Calculated properties

Pt8Ge5As3S8 (space group P1) was studied in r²SCAN, where its conventional cell volume equals 418.3 Å³, its number of atoms in the cell equals 24 and its volume per atom equals 17.43 Å³.
Within HSE06, Sc5RuPd4 (space group P4/mmm) is found to have a conventional cell volume of 176.1 Å³ and a number of formula units Z of 1.
Within PBEsol, Fr3HF2 (space group P-3m1) is found to have a conventional cell volume of 176.7 Å³ and a number of formula units Z of 1.
Within PET-OMat-S+D3(BJ) (machine-learned potential), GaAlSb2 (space group Cm) is found to have a conventional cell volume of 695.8 Å³ and a number of formula units Z of 6.